Calculated properties

* Ag8HgV7F48 in P21/m, No. 11: r2SCAN cell volume V (128 atoms) 1900 Å³, volume per atom 14.84 Å³
* Ca2BiI in R-3m, No. 166: r2SCAN+rVV10 unit-cell volume (hexagonal axes, Z = 3) 421.2 Å³
* Nb2CoNi3 in P63/mmc: PBEsol volume of the unit cell 149.5 Å³, number of atoms in the cell 12
* CdO in Fm-3m: PBE+D3 unit cell volume (Z = 4) 106.6 Å³
* Ir12Zn7Al4Si in P-3m1: r2SCAN unit cell volume (24 atoms) 321.1 Å³, volume per atom 13.38 Å³
* HfZrGe2As2 in P4mm: PET-OMAD-S (machine-learned potential) cell volume 109.3 Å³, number of formula units Z 1
* MgGa2Se3Te in C2, No. 5: r2SCAN volume of the unit cell (28 atoms) 764.0 Å³
* LuO2 in C2/m, No. 12: HSE06 cell volume (12 atoms) 146.5 Å³, volume per atom 12.20 Å³
* Ca2LaAgSe4 in Cmmm, No. 65: PET-OMAD-S (machine-learned potential) unit cell volume (Z = 2) 405.9 Å³
* Cu3VO6 in P-1, No. 2: r2SCAN unit-cell volume (40 atoms) 428.8 Å³
* ZnInAlSe4 in I-4: r2SCAN conventional cell volume 364.3 Å³, number of formula units Z 2
* ordered BaZn2Ge1.5Si0.5 in P-4m2, No. 115: r2SCAN cell volume (10 atoms) 213.0 Å³
* VCr2 in I4/mmm, No. 139: PBEsol unit cell volume (Z = 2) 70.24 Å³
* CuAuGa in P42/mmc, No. 131: r2SCAN unit cell volume (6 atoms) 103.0 Å³
* In6P2AsSb3 in P3m1, No. 156: HISS volume of the conventional unit cell 359.7 Å³, number of atoms in the cell 12
* KV4O9 in Pc, No. 7: r2SCAN+U volume of the unit cell (28 atoms) 396.5 Å³
* Ba2DyCu2CoO7 in Ima2, No. 46: r2SCAN volume of the unit cell 721.2 Å³, number of atoms in the cell 52
* AsF3 in Pna21: r2SCAN+rVV10 volume of the conventional unit cell (Z = 4) 240.2 Å³
* Au2BiSn in P-6m2, No. 187: rSCAN volume of the unit cell 98.72 Å³, number of atoms in the cell 4, volume per atom 24.68 Å³
* ZnCdSn2As4 in I-4, No. 82: rev-vdW-DF2 cell volume 448.6 Å³, number of formula units Z 2, volume per atom 28.04 Å³
* YNbPd2Se5 in Cm, No. 8: r2SCAN+rVV10 unit cell volume 3192 Å³, number of formula units Z 16
* cubic Laves phase yttrium dialuminide: rVV10 unit cell volume (Z = 8) 487.0 Å³, volume per atom 20.29 Å³
* Ti6MnFe14Si7 in R3, No. 146: r2SCAN volume of the unit cell (hexagonal axes) 939.1 Å³, number of atoms in the cell 84
* Li2NdSi2 in P4/mmm, No. 123: PBE unit cell volume 97.50 Å³, number of atoms in the cell 5, volume per atom 19.50 Å³
* Ba15YbO4F24 in Cm, No. 8: PBE0 conventional cell volume (Z = 2) 1862 Å³
* Hf3Ti4Bi2 in C2/m, No. 12: r2SCAN volume of the conventional unit cell 370.6 Å³, number of atoms in the cell 18
* θ-dinickel silicide: PBEsol volume of the conventional unit cell 63.71 Å³, number of formula units Z 2
* SnMoS2Se2 in P3m1, No. 156: rVV10 unit cell volume (12 atoms) 273.0 Å³
* SrNiCuGa in R3m, No. 160: HSE06 unit cell volume (hexagonal axes, 12 atoms) 244.0 Å³
* ZrFeCo4 in F-43m, No. 216: PET-OMat-S (machine-learned potential) conventional cell volume 309.7 Å³, number of atoms in the cell 24
* Ca(OH)Cl (calcium hydroxide chloride) in P63mc, No. 186: HSE06+D3 unit cell volume 123.2 Å³, number of atoms in the cell 8
* ordered Mg0.5Cd0.5Sn4Te5 in P4/m, No. 83: r2SCAN unit cell volume (20 atoms) 627.4 Å³